MACE-MPA-0 (machine-learned potential) predicts that rutile-type silica has a unit cell volume of 48.73 Å³ and a number of formula units Z of 2.